Computed values

r2SCAN meta-GGA run on beta-Ta (P42/mnm) finished: E_hull = 0.0 meV/atom, cohesive energy (E_coh) = 7.97 eV atom⁻¹, DOS(E_F) = 0.70 per eV per atom, band-structure Sommerfeld coefficient γ_band = 1.64 mJ/(mol K²), ρ_calc = 16.3 g/cm^3, E_form (SOC) = -0.013 eV atom⁻¹; vs expt.: density 16.326 g/cm³ (β); Ta (Im-3m): cohesive energy 782 kJ/mol (atomisation enthalpy), Sommerfeld coefficient 6.15 mJ/(mol K²)
r2SCAN meta-GGA run on cubic YbNi4Au (F-43m, No. 216) finished: E_hull = 67 meV/atom, cohesive energy (E_coh) = 4.26 eV atom⁻¹, DOS(E_F) = 1.56 per eV per atom, band-structure Sommerfeld coefficient γ_band = 22.02 mJ/(mol K²), ρ_calc = 12.28 g/cm^3, E_form (SOC) = -0.276 eV atom⁻¹
r2SCAN meta-GGA run on monoclinic Cr3Ni7 (C2/m, No. 12) finished: E_hull = 33 meV/atom, cohesive energy (E_coh) = 4.27 eV atom⁻¹, DOS(E_F) = 1.13 per eV per atom, band-structure Sommerfeld coefficient γ_band = 26.7 mJ/(mol K²), ρ_calc = 8.47 g/cm^3
r2SCAN meta-GGA run on okayamalite (Ca2SiB2O7) finished: 50 K vibrational entropy = 4 J/(mol K), 100 K vibrational entropy = 24 J/(mol K), 200 K vibrational entropy = 86 J/(mol K), 298 K vibrational entropy = 150 J/(mol K), 600 K vibrational entropy = 306 J/(mol K), 1000 K vibrational entropy = 444 J/(mol K)